DFT results

r²SCAN gives A15 W$_3$Si a unit cell volume (8 atoms) of 118.6 Å³.
r²SCAN predicts that YAl3N4 [P63mc] has a volume of the conventional unit cell (Z = 2) of 194.1 Å³.
r²SCAN gives TiTa4 [R-3m] a unit-cell volume (hexagonal axes) of 267.3 Å³, a number of formula units Z of 3 and a volume per atom of 17.82 Å³.
r2SCAN+rVV10 gives C12H15N5O5 [P-1] a unit cell volume (74 atoms) of 637.1 Å³.